DFT results

At the r2SCAN level, Rb3La(PO4)2 (P-3m1, #164) shows a density of states effective mass for electrons of 22 m0, an effective conduction band density of states (300 K) of 2.6e+21 cm⁻³, an energy of the next conduction band above the lowest one of 0.00 eV, a hole effective mass mh* of 12 m0, a density-of-states mass md* for holes of 21 m0 and a NV (300 K) of 2.4e+21 cm⁻³.

According to r2SCAN+rVV10, Na2LiI3 (Immm, #71) has a density of states effective mass for electrons of 0.29 m0, an effective conduction band density of states (300 K) of 3.9e+18 cm⁻³, an energy of the next conduction band above the lowest one of 1.10 eV, a hole effective mass mh* of 1.5 m0, a density-of-states mass md* for holes of 3.8 m0 and a NV (300 K) of 1.9e+20 cm⁻³.

According to r2SCAN, Pb2MgO5 (Cmcm, #63) has a density of states effective mass for electrons of 0.22 m0, an effective conduction band density of states (300 K) of 2.6e+18 cm⁻³, an energy of the next conduction band above the lowest one of 1.84 eV, a hole effective mass mh* of 1.6 m0, a density-of-states mass md* for holes of 3.2 m0 and a NV (300 K) of 1.5e+20 cm⁻³.

At the r2SCAN level, NaZnSc(SO4)3 (R3c, #161) shows a density of states effective mass for electrons of 16 m0, an effective conduction band density of states (300 K) of 1.6e+21 cm⁻³, an energy of the next conduction band above the lowest one of 0.00 eV, a hole effective mass mh* of 2.9 m0, a density-of-states mass md* for holes of 3.3 m0 and a NV (300 K) of 1.5e+20 cm⁻³.

At the r2SCAN+U level, K2CoP4O12 (Cc, #9) shows a density of states effective mass for electrons of 14 m0, an effective conduction band density of states (300 K) of 1.3e+21 cm⁻³, a splitting between the lowest CB and the next like-spin CB of 0.00 eV, an energy separation to the opposite-spin conduction band minimum of 1.11 eV, a hole effective mass mh* of 17 m0 and a density-of-states mass md* for holes of 6.2 m0.

According to r2SCAN+U, Na6NiCl8 (Fm-3m, #225) has a density of states effective mass for electrons of 7.3 m0, an effective conduction band density of states (300 K) of 5e+20 cm⁻³, a splitting between the lowest CB and the next like-spin CB of 0.00 eV, a hole effective mass mh* of 4.6 m0, a density-of-states mass md* for holes of 4.8 m0 and a NV (300 K) of 2.6e+20 cm⁻³.

At the r2SCAN+rVV10 level, RbAgYBr5 (C2/c, #15) shows a density of states effective mass for electrons of 0.71 m0, an effective conduction band density of states (300 K) of 1.5e+19 cm⁻³, an energy of the next conduction band above the lowest one of 0.34 eV, a hole effective mass mh* of 2.1 m0, a density-of-states mass md* for holes of 1.8 m0 and a NV (300 K) of 6.2e+19 cm⁻³.

At the r2SCAN+U level, CeCr(PO4)2 (P-3, #147) shows a density of states effective mass for electrons of 46 m0, an effective conduction band density of states (300 K) of 7.9e+21 cm⁻³, a splitting between the lowest CB and the next like-spin CB of 0.03 eV, an energy separation to the opposite-spin conduction band minimum of 0.73 eV, a density-of-states mass md* for holes of 33 m0 and a NV (300 K) of 4.7e+21 cm⁻³.

According to r2SCAN+rVV10, C12H16Cl3N8Ru (C2/c, #15) has a density of states effective mass for electrons of 20 m0, an effective conduction band density of states (300 K) of 2.2e+21 cm⁻³, a splitting between the lowest CB and the next like-spin CB of 2.14 eV, a density-of-states mass md* for holes of 13 m0, a NV (300 K) of 1.2e+21 cm⁻³ and an energy offset ΔE to the next same-spin valence band of 0.28 eV.

According to r2SCAN, KLi2TlF6 (R3) has a density of states effective mass for electrons of 0.80 m0, an effective conduction band density of states (300 K) of 1.8e+19 cm⁻³, a hole effective mass mh* of 14 m0, a density-of-states mass md* for holes of 16 m0, a NV (300 K) of 1.6e+21 cm⁻³ and an energy separation between the two highest valence bands of 0.00 eV.

According to r2SCAN+U+rVV10, KLi2MnBr6 (P-1, #2) has a density of states effective mass for electrons of 11 m0, an effective conduction band density of states (300 K) of 8.6e+20 cm⁻³, a splitting between the lowest CB and the next like-spin CB of 2.82 eV, a hole effective mass mh* of 7.3 m0, a density-of-states mass md* for holes of 9.2 m0 and a NV (300 K) of 7e+20 cm⁻³.

According to r2SCAN, RbCaPO4 (P2_1/m, #11) has a density of states effective mass for electrons of 0.51 m0, an effective conduction band density of states (300 K) of 9e+18 cm⁻³, an energy of the next conduction band above the lowest one of 1.31 eV, a hole effective mass mh* of 11 m0, a density-of-states mass md* for holes of 9.4 m0 and a NV (300 K) of 7.3e+20 cm⁻³.